Computed values

BRu3 [Cmcm] | DFT-r2SCAN | calculated energy gap: 0.00 eV